Simulation summary

[derived from HSE06, and from the study of self-trapping (r²SCAN, with the carrier's self-interaction removed), with any spin-orbit correction] Ta3LuO9 in Pmc21: computed separation of the self-trapped hole level from the CBM (any SOC correction included in the gap) = 2.86 eV